Simulation summary

| crystal | space group | functional | result |
|---|---|---|---|
| Nb-Ga compound NbGa | No. 63 | PBEsol | minimum optical phonon frequency ω_min at the Γ point (imaginary modes negative) 95.70 cm^-1 |
| Na4TeO5 | No. 2 | r²SCAN + SOC | bandgap (r2SCAN, SOC included) 2.90 eV |
| Fe-Pt-Zn compound FePt4Zn3 | No. 51 | r2SCAN | plasma frequency ωp 5.27 eV; r.m.s. Fermi speed 6.82 ×10⁵ m/s; bulk resistivity × electron mean free path 13.8 ×10⁻¹⁶ Ω m²; minimum plasma frequency 4.51 eV; Drude plasma energy (maximum over directions) 5.79 eV; resistivity × MFP along the best axis 11.3 ×10⁻¹⁶ Ω m² |
| Cs2Tl2Te2Se | C2/m | r²SCAN+rVV10 | calculated energy band gap 0.0 eV |
| Cd2SnGeP4 | I-4 | HSE06 | calculated Eg^dir 1.47 eV |
| KBO2 | No. 167 | r2SCAN | average second-order on-site IFC of K atoms 48 N/m; average second-order on-site IFC of B atoms 648 N/m; average second-order on-site IFC of O atoms 380 N/m |
| gamma-Mg17Al12 | - | r2SCAN | distance between nearest aluminum atoms 2.68 Å; nearest-neighbour Mg–Al distance 2.87 Å; distance between nearest magnesium atoms 3.03 Å |
| Sr4CoFeN4 (strontium cobalt iron nitride) | No. 11 | r2SCAN | volume per atom 18 Å³/atom |